Computed values

compound	space group	functional	intrinsic carrier concentration ni at T = 600 K [cm^-3]	intrinsic carrier concentration ni at T = 900 K [cm^-3]
La2 N2 S1	#15	HSE06 + SOC	7.5e+14	1e+17